DFT results

Calculations on B2Fe2Gd [I4/mmm, tetragonal] with r2SCAN meta-GGA yield a cell volume V (10 atoms) of 125.1 Å³.

With r²SCAN+rVV10, we obtain for Ag3As2K3 [R-3m, rhombohedral] a cell volume V (hexagonal axes, 24 atoms) of 644.9 Å³ and a volume per atom of 26.87 Å³.